[PBEsol] Cu2InGaSe4 (I-4): volume of the conventional unit cell = 387.1 Å³, number of atoms in the cell = 16
[r2SCAN+rVV10] AgH7C5O2 (P2_1/c, #14): volume of the conventional unit cell = 521.4 Å³, number of atoms in the cell = 60
[SCAN] Rb5CuO2Te (P4/mmm, #123): volume of the conventional unit cell (Z = 1) = 293.7 Å³
[HSE06+D3] kyawthuite (bismuth antimonate) (C2/c, #15): volume of the conventional unit cell = 303.4 Å³, number of formula units Z = 4
[HSE06+D3] NdPd3H4 (P-42_1m, #113): volume of the conventional unit cell = 329.0 Å³, number of formula units Z = 4, volume per atom = 10.28 Å³
[HISS] ScRuC2 (P4/nmm, #129): volume of the conventional unit cell = 91.29 Å³, number of atoms in the cell = 8
[r²SCAN] Ga5As2P3 (I-4m2, #119): volume of the conventional unit cell (20 atoms) = 424.0 Å³
[MACE-MPA-0 (machine-learned potential)] ZnSiN2 (R3m): volume of the conventional unit cell (hexagonal axes, 12 atoms) = 130.3 Å³